formula; symmetry; system; theory; average volume per atom [Å^3/atom]
C8H7ClO; P212121; -; r2SCAN+rVV10; 10.1
RbAmI6; #2; -; r2SCAN+rVV10; 42.3
HfSi2O6; C222; at 20 GPa; r2SCAN; 10.3
SrPdZn2; #63; -; r2SCAN; 21.6
MnHfF6; #2; -; r2SCAN; 17.2
Ca3Si; #62; -; r2SCAN; 31.8
NiSn2Te3; #11; -; r2SCAN+rVV10; 27.7
K3SrCaY3Mn4O16; #11; -; r2SCAN; 12.4
CaScBi; #139; -; r2SCAN+rVV10; 28.6
Hf4SnPbAs6; #121; +1.6% isotropic strain within the (100) plane; SevenNet-l3i5 (machine-learned potential); 20.7
Sn2CdBi2; #139; -; r2SCAN; 30.2
Ir2SnGe; #51; (1,1) superlattice; r2SCAN; 18.0
Y2Zn2Te; #187; -; r2SCAN; 24.4
As2Te1.889Se1.111; C2/m; random alloy; r2SCAN+rVV10; 27.6
Zr2AlN; #166; -; r2SCAN; 16.4
NaCaAs; F-43m; -; LDA; 25.9